Computed values

| compound | space group | system | functional | remark | Sommerfeld coefficient γ [mJ/(mol K²)] |
|---|---|---|---|---|---|
| Cr₆FeCo₅ | Immm | - | PBEsol+DMFT | - | 308.8 |
| BaTiBi3 | P63/mmc | (10-10) surface, 6.5 Å film | PBEsol+DMFT | - | 17.385 |
| WMo₂O₈ | P-3m1 | under biaxial strain of +1.5% in the (0001) plane | PBEsol+DMFT | - | 8.50 |
| Fe₃B₂ | P4/mbm | under 1.5 GPa | PBEsol+DMFT | - | 80.95 |
| FeRu₄CoAl₆ | Amm2 | - | PBEsol+DMFT | not the ground state | 63.04 |
| TaNbP₂ | Pmm2 | - | PBEsol+DMFT | - | 0.360 |
| TaReMoP3 | Cm | - | PBEsol+DMFT | - | 6.162 |
| A15 V₃Ni | - | - | PBEsol+DMFT | - | 18.840 |
| PdSnSe₄ | P2/m | - | PBEsol+DMFT | - | 1.794 |
| HfMoSi2C4 | P3m1 | - | PBEsol+DMFT | - | 6.736 |
| Ti₃Ag₃Au | Cmmm | - | PBEsol+DMFT | - | 23.198 |
| Ru₂Ni₂GeSi | P4mm | - | PBEsol+DMFT | - | 41.790 |
| RhNi₃ | P6₃/mmc | (0001) surface, 8.2 Å slab | PBEsol+DMFT | - | 59.60 |
| Mg₂Sc₂Co | I4/mmm | - | PBEsol+DMFT | - | 13.715 |
| NaNiO₂ (sodium nickelate) | P2₁/c | strained +1.5% in shear between [100] and [010] | PBEsol+DMFT | - | 38.216 |
| Hf₂ZrRuN₄ | P-6m2 | - | PBEsol+DMFT | - | 13.864 |